{"compound": "skutterudite Os4CeP12", "method": "HSEsol", "energy of formation [eV/atom]": -0.80}